Simulation summary

Within PET-OMat-S (machine-learned potential), hcp Pd in P63/mmc is found to have a unit cell volume (2 atoms) of 30.77 Å³. Within r2SCAN+rVV10, NdInSb<sub>2</sub> in No. 20 is found to have a volume of the conventional unit cell of 454.4 Å³ and a number of formula units Z of 4.